Q: What does HSE06 give for double perovskite Ca2MnWO6 (remark: with a line 97% as strong at 348 cm⁻¹)?
A: The wavenumber of the most intense infrared band calculated with HSE06 is 566 cm⁻¹.

Task: estimate the HSE06 result for BaMgZnP2 (P3m1, no. 156) (remark: with a line 80% as strong at 319 cm⁻¹).
Answer: wavenumber of the most intense infrared band calculated with HSE06 212 cm⁻¹